Computed values

We ran DFT-r2SCAN on a neutral Nb vacancy in Heusler NbCo2Al (Fm-3m) (32-atom cell) (remark: doubtful) and found that its spin polarization near the Fermi level is 39.73 %. When an interstitial hydrogen atom (Hᵢ) in IrBiSb (#14) is calculated with a hydrogen-like model (on r2SCAN's band mass) (remark: a hydrogen-like estimate), the position of the defect's donor level below E_CBM is 0.00 eV and the deepest defect transition level, from the nearer of the VBM and CBM is 0.00 eV. When holes in Ag2HfF6 (P-62m) is calculated with r2SCAN + spin-orbit coupling (remark: The holes are so heavy that they may hop rather than move in bands, which the calculation assumes), the peak relaxation-time-normalized power factor at 300 K is 8.4 ×10¹⁰ W/(m K² s), the peak relaxation-time-normalized power factor at 600 K is 10 ×10¹⁰ W/(m K² s) and the peak relaxation-time-normalized power factor at 900 K is 9.9 ×10¹⁰ W/(m K² s). We ran r2SCAN+U and HSE06 on AlCrMoO6 (P42nm) and found that its max. thickness-shear k² is 1.5 %, its maximum clamped-film piezoelectric constant e31,f is 0.62 C m⁻² and its maximum thin-film energy harvesting figure of merit is 1.9 GPa. We ran DFT-r2SCAN on CoSbS (P213) (at 300 K) and found that its ω at 50% κph accumulation (100 nm grains) is 87 cm^-1 and its ω at 90% κph accumulation (100 nm grains) is 137 cm^-1. When UCo₆Ge₆ (#191) is calculated with DFT-r2SCAN, the plasma energy ħω_p is 2.98 eV, the square root of the mean-square Fermi velocity is 3.24 ×10⁵ m/s, the electrical resistivity times electron MFP is 19.9 ×10⁻¹⁶ Ω m², the smallest principal plasma frequency is 1.80 eV, the maximum plasma frequency is 4.48 eV and the resistivity–mean free path product along the best axis is 9.67 ×10⁻¹⁶ Ω m². We ran r2SCAN+rVV10 on Tl₂Y₂UTe₆ (#12) and found that its magnetic moment per atom is 0.00 μ_B/atom. When thenardite-type Ag₂SO₄ is calculated with LAK, the ΔEf is -1.14 eV atom⁻¹. In experiments on it, the formation enthalpy is -1.056 eV/atom (298 K).